Calculated properties

Crystal; Space group; Method; Result
Sn3SiO8; Immm; MACE-MPA-0+D3(BJ) (machine-learned potential); "unit cell volume 268.5 Å³; number of atoms in the cell 24"
orthorhombic WPO₅; Pnma; DFT-PBEsol; "unit cell volume 397.0 Å³; number of formula units Z 4"
monoclinic PbInHfF₇; Cm; hybrid DFT (HSE06); "unit cell volume (Z = 2) 346.6 Å³; volume per atom 17.33 Å³"
monoclinic CsLiCdO₂; C2/m; vdW-DF-C09; "unit cell volume 341.9 Å³; number of atoms in the cell 20"
cubic SiF₄; I4̄3m; DFT (r2SCAN); unit cell volume (Z = 2) 154.7 Å³
CaThN2; I41/amd; DFT (r2SCAN); "unit cell volume 267.8 Å³; number of formula units Z 4"
orthorhombic MnIrO₄; Cmmm; DFT (r2SCAN); "unit cell volume 120.6 Å³; number of formula units Z 2"
monoclinic CaMg₃Ge₈O₂₀; Pm; rigid-ion Morse (force field); unit cell volume (32 atoms) 338.0 Å³